Calculations on Mo2RhPt [Cmmm] (+2.25% shear strain between [100] and [010]) with WC yield a density of electronic states g(E) within roughly 0.2 eV on either side of the Fermi level of 0.749 states/eV per atom and a ⟨vF⟩ of 4.560 10⁵ m/s.
With LDA, we obtain for tin ditelluride [P63mc] ([0001] axis strained uniaxially by +1.5%) a density of electronic states g(E) within roughly 0.2 eV on either side of the Fermi level of 0.523 states/eV per atom.
Calculations on CrAu5 [Cmmm] (-2.4% uniaxial strain along [010]) with r2SCAN yield a density of electronic states g(E) within roughly 0.2 eV on either side of the Fermi level of 0.308 states/eV per atom, a near-EF spin polarization of -6.81 % and a largest local spin magnetic moment μ_spin of 3.901 Bohr magnetons.
With LDA, we obtain for Ti3Pt [Pm-3n] (at 4.5 GPa) a density of electronic states g(E) within roughly 0.2 eV on either side of the Fermi level of 1.148 states/eV per atom.
Calculations on CoPdCu2In [P3m1] (lattice fixed to that of CoPdAu2In) with mBEEF yield a density of electronic states g(E) within roughly 0.2 eV on either side of the Fermi level of 0.510 states/eV per atom, a near-EF spin polarization of -22.21 % and a largest local spin magnetic moment μ_spin of 2.063 Bohr magnetons.
In experiments on unstrained Fe3Pt (ordered fcc, Pm-3m), the ordered moment is 2.7 μB (for Fe). With LDA, we obtain for L12 Fe3Pt [Pm-3m] (-2.4% biaxial strain in the (110) plane) a density of electronic states g(E) within roughly 0.2 eV on either side of the Fermi level of 1.295 states/eV per atom, a ⟨vF⟩ of 2.774 10⁵ m/s, a near-EF spin polarization of -37.45 % and a largest local spin magnetic moment μ_spin of 2.566 Bohr magnetons.
Calculations on V2Sn [I4/mmm] with r²SCAN-L yield a density of electronic states g(E) within roughly 0.2 eV on either side of the Fermi level of 0.682 states/eV per atom and a ⟨vF⟩ of 3.149 10⁵ m/s.
With LAK, we obtain for Hf3VC4 [Pmmm] (on the lattice of Hf3TaC4) a density of electronic states g(E) within roughly 0.2 eV on either side of the Fermi level of 0.292 states/eV per atom.
With r2SCAN, we obtain for Ti7Ru [I4/mmm] a density of electronic states g(E) within roughly 0.2 eV on either side of the Fermi level of 1.567 states/eV per atom.
Calculations on Ni2RhAl4 [R-3m] (lattice fixed to that of Ir2RhAl4) with LDA yield a density of electronic states g(E) within roughly 0.2 eV on either side of the Fermi level of 0.273 states/eV per atom.
Calculations on In4GeS3 [I4/mmm] (+2% uniaxial strain along [100]) with PBEsol yield a density of electronic states g(E) within roughly 0.2 eV on either side of the Fermi level of 0.253 states/eV per atom, an E_strain of 2.184 meV/atom and a uniaxial stress (+ tensile, − compressive) of 1.698 GPa.
With PBEsol, we obtain for PdPt2Sb2 [R-3m] (+2% strain along the [1-100] axis, no transverse cell relaxation) a density of electronic states g(E) within roughly 0.2 eV on either side of the Fermi level of 0.374 states/eV per atom, an E_strain of 4.245 meV/atom and a uniaxial stress (+ tensile, − compressive) of 3.386 GPa.
With HSE06, we obtain for ScMnGe [P4/nmm] a density of electronic states g(E) within roughly 0.2 eV on either side of the Fermi level of 0.350 states/eV per atom, a near-EF spin polarization of -56.39 % and a largest local spin magnetic moment μ_spin of 3.837 Bohr magnetons.
With HSE06, we obtain for the (001) surface of PtCu [I41/amd] (9.5 Å film) a density of electronic states g(E) within roughly 0.2 eV on either side of the Fermi level of 0.824 states/eV per atom.
With r²SCAN+rVV10, we obtain for Ta3W2Ni [P4/mmm] a density of electronic states g(E) within roughly 0.2 eV on either side of the Fermi level of 0.962 states/eV per atom.
With r2SCAN, we obtain for the (110) surface plane of CrMnIrSi [F-43m] (4.1 Å thick layer) a density of electronic states g(E) within roughly 0.2 eV on either side of the Fermi level of 0.494 states/eV per atom, a near-EF spin polarization of 28.49 % and a largest local spin magnetic moment μ_spin of 4.140 Bohr magnetons.
Calculations on NbTi3C4 [Pmmm] with HSE06 yield a density of electronic states g(E) within roughly 0.2 eV on either side of the Fermi level of 0.180 states/eV per atom.
Calculations on Rh3PtCu4 [P2/m] (at 12 GPa) with PBEsol yield a density of electronic states g(E) within roughly 0.2 eV on either side of the Fermi level of 0.829 states/eV per atom.
Calculations on Hf5Cr [Cmmm] (on the lattice of Ti5Cr) with PBEsol yield a density of electronic states g(E) within roughly 0.2 eV on either side of the Fermi level of 1.078 states/eV per atom.
With HISS, we obtain for Sc2AsSe [P63/mmc] a density of electronic states g(E) within roughly 0.2 eV on either side of the Fermi level of 0.409 states/eV per atom.
Calculations on V4C [I41/amd] with PBEsol yield a density of electronic states g(E) within roughly 0.2 eV on either side of the Fermi level of 0.682 states/eV per atom, an elastic stiffness coefficient c11 of 436.9 GPa, an elastic stiffness coefficient c12 of 133.5 GPa, an elastic stiffness coefficient c13 of 142.5 GPa, an elastic stiffness coefficient c33 of 403.0 GPa and an elastic stiffness coefficient c44 of 101.4 GPa.
Calculations on TaNiSi2 [Cmcm] with PBEsol (remark: doubtful: it relaxed to a cell whose proportions differ from the given one's by over 8%) yield a density of electronic states g(E) within roughly 0.2 eV on either side of the Fermi level of 0.456 states/eV per atom, a G_VRH of 61.79 GPa, a modulus of elasticity (Hill average) of 166.8 GPa, a polycrystalline Poisson's ratio ν (Hill average) of 0.350, a longitudinal wave speed cL in a polycrystal of 5.414 km s⁻¹ and a polycrystalline transverse sound velocity of 2.600 km s⁻¹.
With r2SCAN, we obtain for Ti2Ni [I4/mmm] (+1.2% biaxial strain in the (001) plane) a density of electronic states g(E) within roughly 0.2 eV on either side of the Fermi level of 0.688 states/eV per atom, a ⟨vF⟩ of 3.774 10⁵ m/s, an E_strain of 2.568 meV/atom and a ⟨σ∥⟩ (tension positive) of 2.412 GPa.
Calculations on L12 AuNi3 with r2SCAN yield a density of electronic states g(E) within roughly 0.2 eV on either side of the Fermi level of 1.380 states/eV per atom, a ⟨vF⟩ of 2.569 10⁵ m/s, a near-EF spin polarization of -78.73 % and a largest local spin magnetic moment μ_spin of 0.713 Bohr magnetons.